Calculated properties

r²SCAN, from the Fermi surface gives LiAg<sub>2</sub>Ge (Fm-3m, cubic) a ⟨ħω_p⟩ of 6.81 eV.
r²SCAN+D4, from the Fermi surface predicts that IrAs<sub>2</sub> (P-1, triclinic) has a ⟨ħω_p⟩ of 2.48 eV.
r²SCAN, from the Fermi surface gives Y2Ge3 (Immm) a ⟨ħω_p⟩ of 3.80 eV.
r²SCAN, from the Fermi surface predicts that ζ-Ti<sub>4</sub>N<sub>3</sub> has a ⟨ħω_p⟩ of 3.53 eV.
PBEsol, from the Fermi surface predicts that CsSr<sub>2</sub>LaNi<sub>8</sub>P<sub>8</sub> (P4/nmm, tetragonal) has a ⟨ħω_p⟩ of 3.89 eV.
r²SCAN+rVV10, from the Fermi surface predicts that LiHfSe2 (P-3m1) has a ⟨ħω_p⟩ of 4.31 eV.
r²SCAN, from the Fermi surface gives TcRu2 (Cmcm) a ⟨ħω_p⟩ of 7.17 eV.
r²SCAN, from the Fermi surface gives Hf<sub>2</sub>CoIn (P4/mmm, tetragonal) a ⟨ħω_p⟩ of 3.91 eV.
r²SCAN, from the Fermi surface predicts that Zr<sub>2</sub>CoGa<sub>8</sub> (P4/mmm, tetragonal) has a ⟨ħω_p⟩ of 4.96 eV.
r²SCAN, from the Fermi surface predicts that TmCoSi2 (Cmcm) has a ⟨ħω_p⟩ of 4.85 eV.
r²SCAN+rVV10, from the Fermi surface predicts that Ag<sub>3</sub>CdIn<sub>4</sub> (I4/mmm, tetragonal) has a ⟨ħω_p⟩ of 8.98 eV.